First-principles data

Formula & Symmetry & Functional & Volume of the conventional unit cell (Z = 4) [Å³] \\
\hline
Na2CdGe2Se6 & Cc & PBE0 & 1248 \\